Calculated properties

crystal & symmetry & method & density of states at the Fermi level [per eV per atom] \\
\hline
RuPt5 & P4/mmm & DFT-r2SCAN & 1.33 \\
TaNb2Rh & P42/mmc & DFT-r2SCAN & 0.49 \\
HfV5Ga6 & Cmmm & DFT-r2SCAN & 0.40 \\
La3Pd3Al & Cmcm & DFT-r2SCAN & 0.81 \\
Ca9In3O2 & C2/m & DFT-r2SCAN & 0.32 \\
FePSe & Pmn21 & DFT-r2SCAN & 0.10 \\
SrInSn3 & Pnma & DFT-r2SCAN & 0.50 \\
Ca3AlO & Pm-3m & DFT-r2SCAN & 0.54 \\